Computed values

r2SCAN gives intermetallic NbMnRuRh (F-43m) a Nb 4d PDOS at E_F (states/eV/Nb atom) of 0.28, a Mn 3d PDOS at E_F (states/eV/Mn atom) of 0.10, a Ru 4d PDOS at E_F (states/eV/Ru atom) of 0.14 and a Rh 4d PDOS at E_F (states/eV/Rh atom) of 0.11.

r2SCAN predicts that intermetallic Ni2Rh2Ir5 (C2/m) has an electric field gradient (EFG) V_zz at nickel nuclei of -1.04 ×10²¹ V/m², a size of the Ni NMR quadrupolar coupling C_Q of 4.08 MHz, a highest nuclear quadrupole resonance frequency of nickel of 2.07 MHz, an electric field gradient (EFG) V_zz at rhodium nuclei of -2.54 ×10²¹ V/m² and a Rh quadrupolar asymmetry parameter η_Q of 0.10.

r2SCAN with HSE06 band edges predicts that a Nd_Mg center in GaMg2SbN4 (Pmn2_1) (chemical potential limit: equilibrium with host decomposition phases) has a formation energy (E_F = E_g/2) of 1.14 eV.

r2SCAN predicts that La3ONSe2(20-1) surface (C2/m) (terminated by O over La) has an outward shift δz of outer O atoms with respect to mid-slab of -0.29 Å.

r2SCAN+U gives Mn3Cu3Te2O16 (Cm) a magnitude of the Mn spin magnetic moment with spin-orbit coupling of 2.63 μB and a total spin magnetization with SOC of 8.00 μB per formula unit.

r2SCAN gives intermetallic Ca5Bi (Cmmm) a C44 of 18.7 GPa, a C55 of 26.9 GPa and a C66 of 20.3 GPa.

HSE06 gives AgMg2P2O8 (P-1) a calculated band-gap energy of 2.27 eV.

r2SCAN predicts that K2Co2Si2O9 (P-1) has a net magnetic moment μ of 0.00 μB/atom.

LDA (VWN) predicts that intermetallic MnRh2Al3 (P4/mmm) has a net magnetic moment μ of 0.35 μB/atom.

r2SCAN predicts that RbCeRuH6 (F-43m) has a saturation magnetisation μ_0M_s of 0.10 T.

r2SCAN gives MgAu12Zn6 (R-3) a number of 5d electrons per gold atom in filled states of 9.8, a centre of gravity of the occupied Au 5d states with respect to the Fermi energy of -4.87 eV, a number of 3d electrons per zinc atom in filled states of 10 and a centre of gravity of the occupied Zn 3d states with respect to the Fermi energy of -7.81 eV.

HSE06 predicts that Al on Sc's site in Sc2S3 (P-1) (site 2i at 0.33 0.84 0.48) has a (2+/0) level relative to the valence band maximum of 0.11 eV and a (2+/0) level's depth below the conduction band minimum of 2.12 eV.

r2SCAN+rVV10 predicts that I4/mmm In(001) on Cmcm ScGe(111) has an ideal work of separation (W_sep) of 1.22 J m⁻², a shortest nearest-neighbour distance across the interface of 2.76 Å and a contact potential difference Φ(In) − Φ(ScGe) of -0.110 eV.

r2SCAN gives TiRh3Ga2 (P4/mmm) an electric field gradient (EFG) V_zz at titanium nuclei of -0.01 ×10²¹ V/m², an electric field gradient (EFG) V_zz at gallium nuclei of -2.09 ×10²¹ V/m², a Ga quadrupolar asymmetry parameter η_Q of 0.00, a size of the Ga NMR quadrupolar coupling C_Q of 8.64 MHz and a highest nuclear quadrupole resonance frequency of gallium of 4.32 MHz.

r2SCAN+U predicts that NiNbO4 (P2/c) has a calculated direct gap E_g^dir of 0.47 eV.

r2SCAN shifted to the HSE06 gap gives LiAsF6 (R-3) a long-wavelength index of refraction of 1.41, a high-frequency dielectric constant of 2.00, an index of refraction at 589 nm of 1.42, a long-wavelength birefringence of 0.000, an optical anisotropy Δn (589 nm) of 0.000 and an Abbe number of 110.

r2SCAN+U gives Ba2MnSi2O7 (C2/c) a net magnetic moment μ of 0.00 μB/atom.

r2SCAN gives LaNpO5 (lanthanum neptunium oxide) (C2/c) a Np–O nearest-neighbor distance of 1.88 Å and a La–O nearest-neighbor distance of 2.42 Å.

HSE06 predicts that interstitial Na in cubic Sc2O3 (Ia-3) (remark: further charges may be stable) has a PL FWHM (300 K, hole capture, initial charge 0) of 0.67 eV.

PBEsol predicts that intermetallic NiAu3 (P4/mmm) has a mean density of states in a window of roughly ±0.2 eV centred on E_F of 0.560 states/eV per atom and a ⟨v_F⟩ of 5.280 10⁵ m/s.

r2SCAN gives Ca2Co4Ga5Ge (calcium cobalt gallium germanide) (Cm) (middle pair) a mean density of states in a window of roughly ±0.4 eV centred on E_F of 0.596 states/eV per atom and a binding energy E_b of the defect pair (negative for attraction) of -0.167 eV.

r2SCAN predicts that lutetium pyrosilicate (P2_1/c) has a highest polar LO phonon frequency of 1177 1/cm.

r2SCAN gives Sr3VN3 (strontium vanadium nitride) (Cmcm) a ⟨q_Bader⟩(Sr) of 1.41 e, a ⟨q_Bader⟩(V) of 1.10 e and a ⟨q_Bader⟩(N) of -1.78 e.

r2SCAN gives intermetallic Pd3PbSn5(102) surface (P4/nmm) a work function of 4.26 eV.